Calculated properties

Compound & Symmetry & Method & Remark & Result \\
\hline
Pb2(VO)3(SeO3)5 & Pnma, #62 & HSE06+D3 & - & unit cell volume (Z = 4) 1597 Å³ \\
AgBiMo2O8 & I-4, #82 & MACE-MPA-0 (machine-learned potential) & - & conventional cell volume 337.2 Å³; number of atoms in the cell 24 \\
Mg2ZnO3 & P-3m1 & r²SCAN+D4 & - & conventional cell volume 56.16 Å³; number of atoms in the cell 6 \\
YNi2Al3 & P6/mmm, #191 & GGA-PBE & - & unit cell volume 286.0 Å³; number of atoms in the cell 18 \\
HfTaNbIr & F-43m, #216 & r2SCAN meta-GGA & - & unit cell volume (16 atoms) 276.0 Å³ \\
D022 niobium trialuminide & - & r2SCAN meta-GGA & - & cell volume 125.7 Å³; number of atoms in the cell 8 \\
Hf3TiV2Si4Ge2 & Pmm2, #25 & GGA-PBEsol & - & unit cell volume 185.0 Å³; number of formula units Z 1 \\
InScAl2N4 & R-3m, #166 & PET-OMat-S (machine-learned potential) & - & volume of the unit cell (hexagonal axes) 248.1 Å³; number of formula units Z 3 \\
MnPt7 & Fm-3m, #225 & r2SCAN meta-GGA & - & volume of the unit cell 486.1 Å³; number of atoms in the cell 32; volume per atom 15.19 Å³ \\
SmAgSi & P-62m & r2SCAN meta-GGA & - & unit cell volume 188.1 Å³; number of formula units Z 3 \\
L12 Pt3Ga & - & r2SCAN meta-GGA & - & volume of the unit cell (Z = 1) 59.67 Å³; volume per atom 14.92 Å³ \\
AlSn3C3N & Pm, #6 & GGA-PBEsol & - & conventional cell volume (8 atoms) 117.3 Å³ \\
Chevrel-phase CeMo6Se8 & R-3 & r2SCAN meta-GGA & - & conventional cell volume (hexagonal axes, 45 atoms) 949.9 Å³; volume per atom 21.11 Å³ \\
α-SnS & Pnma & PET-OMAD-S (machine-learned potential) & - & conventional cell volume (8 atoms) 185.6 Å³; volume per atom 23.20 Å³ \\
RuNi2Ge3 & P4/mmm & SevenNet-0 (machine-learned potential) & - & unit-cell volume (Z = 1) 81.54 Å³ \\
SrNiCu2 & R-3m, #166 & mBEEF & - & unit cell volume (hexagonal axes, Z = 3) 230.4 Å³ \\
Cd4Zn2Al & I4/mmm, #139 & vdW-DF-cx & doubtful: it relaxed to a cell whose proportions differ from the given one's by over 8% & unit cell volume (14 atoms) 282.8 Å³ \\
CrNi6Ga & P4/mmm, #123 & r2SCAN meta-GGA & - & cell volume V 87.76 Å³; number of formula units Z 1 \\
AuAgSn2In2 & P-6m2, #187 & GGA-PBEsol & - & conventional cell volume (6 atoms) 140.1 Å³ \\
Sr2Hg2InGa5 & C2, #5 & r²SCAN+SOC & - & conventional cell volume 462.0 Å³; number of formula units Z 2 \\
MoFe2GaN & P4/mmm, #123 & r2SCAN meta-GGA & - & volume of the conventional unit cell (5 atoms) 59.35 Å³ \\
Li3MnPtO6 & C2, #5 & r2SCAN meta-GGA & - & volume of the unit cell 211.2 Å³; number of formula units Z 2 \\
MgHg3SeTe3 & R3m, #160 & r2SCAN meta-GGA & - & cell volume (hexagonal axes) 805.4 Å³; number of formula units Z 3 \\
CaMo2O5 & Pmmn, #59 & r2SCAN meta-GGA & - & unit cell volume (Z = 2) 208.4 Å³ \\